BiO$_{6}$PbSbSr [F-43m, no. 216]
functional: PBEsol
unit cell volume: 607.8 Å³
number of formula units Z: 4